First-principles data

## intermetallic Ir2Sn3 [P63/mmc]
r²SCAN results
colour CIELAB (L*): 74
colour CIELAB (a*): 3
colour CIELAB (b*): 0.00
colour CIELAB (C*): 3